AlICl2 [C2/m, monoclinic], carriers: electrons by HSE06 hybrid DFT → minimum vertical separation between the two lowest conduction bands near the CBM (HSE06) 0.57 eV, HSE06 minimum same-k energy spacing from the lowest conduction band to the next near the conduction band minimum (up to 5 eV) 0.57 eV
Sc2CO [R-3m, rhombohedral] by HSE06 hybrid DFT (remark: or more) → minimum vertical separation between the two lowest conduction bands near the CBM (HSE06) 3 eV